First-principles data

We ran HISS on Zn2TiO4 (Imma) and found that its cell volume V (28 atoms) is 298.7 Å³.